First-principles data

At the r2SCAN+SOC level, Sc3Mo [Immm] shows a unit cell volume (8 atoms) of 166.7 Å³ and a volume per atom of 20.84 Å³. At the DFT-r2SCAN level, LaPdGa11 [C2/m] shows a unit cell volume of 477.9 Å³ and a number of atoms in the cell of 26.